PET-OMAD-S (machine-learned potential) gives silica in C2 a volume of the unit cell (Z = 8) of 414.2 Å³ and a volume per atom of 17.26 Å³.